Simulation summary

* Mo2LaSiGeC (P4mm): PBEsol+DMFT Sommerfeld coefficient γ 7.950 mJ/(mol K²)
* ZnIr3RhB3 (Pmmm): r²SCAN hull distance 11 meV per atom, cohesive energy 6.19 eV per atom, Fermi-level density of states 0.29 per eV per atom, band-structure Sommerfeld coefficient γ_band 5.44 mJ/(mol K²), theoretical density 14.16 g cm⁻³, heat of formation with spin-orbit effects included -0.315 eV per atom
* Ni9Ge2S2 (I-4m2): r²SCAN hull distance 15 meV per atom, cohesive energy 4.57 eV per atom, Fermi-level density of states 0.55 per eV per atom, band-structure Sommerfeld coefficient γ_band 16.8 mJ/(mol K²), theoretical density 7.89 g cm⁻³
* Pt5Rh (Cmmm), +3% biaxial strain in the (010) plane, other dimensions held: PBEsol+DMFT Sommerfeld coefficient γ 35.508 mJ/(mol K²)
* Pt5YSi (P4/mmm): r²SCAN hull distance 0.0 meV per atom, cohesive energy 6.29 eV per atom, Fermi-level density of states 0.22 per eV per atom, band-structure Sommerfeld coefficient γ_band 3.64 mJ/(mol K²), theoretical density 15.74 g cm⁻³, heat of formation with spin-orbit effects included -0.932 eV per atom
* Ni3Pt4Pd (I4/mmm), +1% biaxial strain in the (110) plane: PBEsol+DMFT Sommerfeld coefficient γ 52.168 mJ/(mol K²)
* Cu4AgRh (P4/mmm): PBEsol+DMFT Sommerfeld coefficient γ 11.544 mJ/(mol K²)
* Ga2NiZr6 (P-62m), at 4 GPa: PBEsol+DMFT Sommerfeld coefficient γ 23.706 mJ/(mol K²)
* Ir3RuLa2 (P6_3/mmc): r²SCAN hull distance 43 meV per atom, cohesive energy 6.54 eV per atom, Fermi-level density of states 0.53 per eV per atom, band-structure Sommerfeld coefficient γ_band 7.44 mJ/(mol K²), theoretical density 13.93 g cm⁻³, heat of formation with spin-orbit effects included -0.612 eV per atom
* V3Sb2 (C2/m): r²SCAN entropy of lattice vibrations at 50 K 13.0 J/(mol K), entropy of lattice vibrations at 100 K 48.5 J/(mol K), entropy of lattice vibrations at 200 K 113.0 J/(mol K), entropy of lattice vibrations at 298 K 158.0 J/(mol K), entropy of lattice vibrations at 600 K 242.0 J/(mol K), entropy of lattice vibrations at 1000 K 305.5 J/(mol K)
* PbTi2O6 (Pbcn): r2SCAN, harmonic r2SCAN ratio of the top to the bottom of the first phonon gap (1 if gapless) 1, zero-point energy (r2SCAN) 67.6 meV per atom, vib. entropy (298 K, r2SCAN) 164.7 J/(mol K)
* Pd7Ni (Fm-3m): PBEsol+DMFT Sommerfeld coefficient γ 39.880 mJ/(mol K²)
* Mo2FeKO8 (C2/c): r2SCAN+U entropy of lattice vibrations at 50 K 34 J/(mol K), entropy of lattice vibrations at 100 K 94 J/(mol K), entropy of lattice vibrations at 200 K 202 J/(mol K), entropy of lattice vibrations at 298 K 286 J/(mol K), entropy of lattice vibrations at 600 K 462 J/(mol K), entropy of lattice vibrations at 1000 K 606 J/(mol K)
* BaIn2GaSn (Imm2): r²SCAN hull distance 35 meV per atom, cohesive energy 3.04 eV per atom, Fermi-level density of states 0.26 per eV per atom, band-structure Sommerfeld coefficient γ_band 3.10 mJ/(mol K²), theoretical density 6.31 g cm⁻³, heat of formation with spin-orbit effects included -0.457 eV per atom
* AuFeSb4(010) surface (P2_1/c), 9.6 Å film: PBEsol+DMFT Sommerfeld coefficient γ 7.092 mJ/(mol K²)
* Ga3CuAs2Se2 (P-4m2): GGA-PBEsol lowest optical phonon frequency at Γ (imaginary shown as negative) 58.23 cm⁻¹, directionally averaged linear coefficient of thermal expansion (CTE) at 300 K 7.469 10⁻⁶/K, Grüneisen γ(300 K) 0.875, C_p at 300 K 188.72 J/(mol K), entropy (298.15 K) 277.84 J/(mol K)
* spinel TiCrCuS4 (Imma): r²SCAN hull distance 0.0 meV per atom, cohesive energy 4.56 eV per atom, Fermi-level density of states 0.03 per eV per atom, band-structure Sommerfeld coefficient γ_band 0.49 mJ/(mol K²), theoretical density 3.95 g cm⁻³; vs measured: TiCrCuS4 (spinel, Fd-3m): density 3.93 g/cm³ (X-ray density)
* ZnLiCo4Ge2 (P4/mmm): PBEsol+DMFT Sommerfeld coefficient γ 8.592 mJ/(mol K²)
* B5N4P (I-4): PET-OMAD-S (machine-learned potential) lowest optical phonon frequency at Γ (imaginary shown as negative) 478.9 cm⁻¹, directionally averaged linear coefficient of thermal expansion (CTE) at 300 K 2.724 10⁻⁶/K, α_⊥c(300 K) 1.929 10⁻⁶/K, linear expansion coefficient α_∥c at 300 K 4.314 10⁻⁶/K, Grüneisen γ(300 K) 0.947, C_p at 300 K 105.6 J/(mol K)
* RhCu2BaF8 (C2/m): r²SCAN hull distance 153 meV per atom, cohesive energy 4.11 eV per atom, Fermi-level density of states 0.51 per eV per atom, band-structure Sommerfeld coefficient γ_band 14.4 mJ/(mol K²), theoretical density 4.99 g cm⁻³
* Ir3Mn (P6_3/mmc): r²SCAN hull distance 54 meV per atom, cohesive energy 6.35 eV per atom, Fermi-level density of states 0.95 per eV per atom, band-structure Sommerfeld coefficient γ_band 8.96 mJ/(mol K²), theoretical density 18.88 g cm⁻³, heat of formation with spin-orbit effects included -0.205 eV per atom
* Sr2PaH8 (Immm): r²SCAN hull distance 0.0 meV per atom, cohesive energy 3.14 eV per atom, Fermi-level density of states 0.06 per eV per atom, band-structure Sommerfeld coefficient γ_band 1.6 mJ/(mol K²), theoretical density 5.39 g cm⁻³, heat of formation with spin-orbit effects included -0.538 eV per atom
* CaCu4P2 (P21/c): r2SCAN, harmonic, at constant volume r²SCAN-calculated harmonic lattice heat capacity C_v at 298 K 162.4 J/(mol K)
* Zn5Pt (C2/m): r²SCAN hull distance 54 meV per atom, cohesive energy 2.44 eV per atom, Fermi-level density of states 0.22 per eV per atom, band-structure Sommerfeld coefficient γ_band 3.12 mJ/(mol K²), theoretical density 10.34 g cm⁻³, heat of formation with spin-orbit effects included -0.260 eV per atom
* Mn2CeTl3Se6 (C2/m): r2SCAN+rVV10 hull distance 29 meV per atom, cohesive energy 3.82 eV per atom, Fermi-level density of states 0.45 per eV per atom, band-structure Sommerfeld coefficient γ_band 12.7 mJ/(mol K²), theoretical density 7.19 g cm⁻³, heat of formation with spin-orbit effects included -0.915 eV per atom
* GaTiSb (P4/nmm): PBEsol+DMFT Sommerfeld coefficient γ 8.124 mJ/(mol K²)
* RuCoTiSc (P4mm): r²SCAN hull distance 15 meV per atom, cohesive energy 5.49 eV per atom, Fermi-level density of states 0.31 per eV per atom, band-structure Sommerfeld coefficient γ_band 2.92 mJ/(mol K²), theoretical density 7.05 g cm⁻³
* Cu5Cr (P4/mmm): PBEsol+DMFT (remark: not the ground state) Sommerfeld coefficient γ 12.906 mJ/(mol K²)
* Zn2Au4Mg (I4/mmm): r²SCAN hull distance 68 meV per atom, cohesive energy 2.89 eV per atom, Fermi-level density of states 0.26 per eV per atom, band-structure Sommerfeld coefficient γ_band 4.34 mJ/(mol K²), theoretical density 12.69 g cm⁻³, heat of formation with spin-orbit effects included -0.276 eV per atom
* ThFe2SiC (Cmcm): r²SCAN hull distance 0.0 meV per atom, cohesive energy 5.94 eV per atom, Fermi-level density of states 0.14 per eV per atom, band-structure Sommerfeld coefficient γ_band 1.65 mJ/(mol K²), theoretical density 8.57 g cm⁻³, heat of formation with spin-orbit effects included -0.430 eV per atom
* IrNi2 (Cmcm): r²SCAN hull distance 92 meV per atom, cohesive energy 5.40 eV per atom, Fermi-level density of states 1.27 per eV per atom, band-structure Sommerfeld coefficient γ_band 9.00 mJ/(mol K²), theoretical density 14.16 g cm⁻³, heat of formation with spin-orbit effects included 0.071 eV per atom
* lithium orthotitanate (Li4TiO4) (Cmcm): r²SCAN entropy of lattice vibrations at 50 K 3.6 J/(mol K), entropy of lattice vibrations at 100 K 18.9 J/(mol K), entropy of lattice vibrations at 200 K 72.9 J/(mol K), entropy of lattice vibrations at 298 K 127.8 J/(mol K), entropy of lattice vibrations at 600 K 257.4 J/(mol K), entropy of lattice vibrations at 1000 K 365.4 J/(mol K)